Task: estimate the r2SCAN+rVV10 result for C₆H₁₈Cl₂N₁₈O₄Zn (P3).
Answer: Vzz(Zn) 1.85 ×10²¹ V/m², asymmetry parameter η of the Zn EFG tensor 0.00, magnitude of e²qQ/h at the Zn site 5.47 MHz and highest-frequency Zn NQR line 1.64 MHz

Q: What does r2SCAN give for Ca₂Se₃O₈ (P1̄)?
A: The B/G is 1.70, the longitudinal elastic wave velocity (vl) is 4.34 km/s, the transverse acoustic velocity is 2.49 km/s, the vm is 2.76 km/s, the T_Debye is 333 K and the minimum lattice thermal conductivity κ_min is 0.85 W m⁻¹ K⁻¹.